First-principles data

Q: What does r²SCAN+U give for Mg30NiCrO32 (P4/mmm)?
A: The volume of the conventional unit cell (64 atoms) is 597.1 Å³ and the volume per atom is 9.330 Å³.